When the copper arsenide CuAs10 (P-1, No. 2) is calculated with r2SCAN+rVV10, the ΔE_hull is 4 meV atom⁻¹, the cohesive energy E_c is 3.15 eV per atom and the crystallographic density D_x is 5.05 g cm⁻³.

When the cesium silver arsenide Cs3Ag3As2 (R-3m, No. 166) is calculated with r2SCAN+rVV10, the ΔE_hull is 0.0 meV atom⁻¹, the cohesive energy E_c is 2.69 eV per atom and the crystallographic density D_x is 5.63 g cm⁻³.

We ran r²SCAN on K3HS2O8 (C2/c, No. 15) and found that its ΔE_hull is 0.0 meV atom⁻¹, its cohesive energy E_c is 4.25 eV per atom and its crystallographic density D_x is 2.62 g cm⁻³. Measurements on it find a density of 2.59 g/cm³ (monoclinic).

We ran r²SCAN on Y2O2Te (I4/mmm) and found that its ΔE_hull is 0.0 meV atom⁻¹, its cohesive energy E_c is 6.49 eV per atom, its crystallographic density D_x is 5.84 g cm⁻³ and its formation energy with SOC is -3.252 eV per atom.

We ran r2SCAN+rVV10 on TlSrInCl6 (P-31c) and found that its ΔE_hull is 53 meV atom⁻¹, its cohesive energy E_c is 3.51 eV per atom, its crystallographic density D_x is 3.65 g cm⁻³ and its formation energy with SOC is -1.838 eV per atom.

We ran r2SCAN+rVV10 on C18H14Br4 (P-1) and found that its ΔE_hull is 226 meV atom⁻¹, its cohesive energy E_c is 4.85 eV per atom and its crystallographic density D_x is 2.20 g cm⁻³.

When cubic perovskite BaHfS3 is calculated with r2SCAN+rVV10, the ΔE_hull is 29 meV atom⁻¹, the cohesive energy E_c is 5.76 eV per atom, the crystallographic density D_x is 5.55 g cm⁻³ and the formation energy with SOC is -2.133 eV per atom.

When the lithium strontium copper arsenide LiSr2CuAs2 (P-6m2, No. 187) is calculated with r²SCAN, the ΔE_hull is 15 meV atom⁻¹, the cohesive energy E_c is 3.53 eV per atom and the crystallographic density D_x is 4.78 g cm⁻³.

We ran r2SCAN+U+rVV10 on VSe2F5 (P-1) and found that its ΔE_hull is 81 meV atom⁻¹ and its crystallographic density D_x is 4.00 g cm⁻³.

We ran r2SCAN+rVV10 on the cesium rubidium calcium bromide CsRbCaBr4 (I4mm, No. 107) and found that its ΔE_hull is 27 meV atom⁻¹, its cohesive energy E_c is 3.55 eV per atom and its crystallographic density D_x is 3.50 g cm⁻³.

We ran r²SCAN on Fe2SeS3 (Pm) and found that its ΔE_hull is 31 meV atom⁻¹, its cohesive energy E_c is 3.89 eV per atom and its crystallographic density D_x is 5.58 g cm⁻³.

We ran r2SCAN+U on the sodium cobalt fluoride Na6CoF8 (Fm-3m, No. 225) and found that its ΔE_hull is 5 meV atom⁻¹ and its crystallographic density D_x is 3.01 g cm⁻³.